IrNiSi2 in Pmm2; r2SCAN meta-GGA; colour CIELAB (L*) 75; colour CIELAB (a*) -3; colour CIELAB (b*) 0.00; colour CIELAB (C*) 3
PdGeSb in P21/c; r2SCAN meta-GGA; colour CIELAB (L*) 82; colour CIELAB (a*) 0.00; colour CIELAB (b*) 0.00; colour CIELAB (C*) 1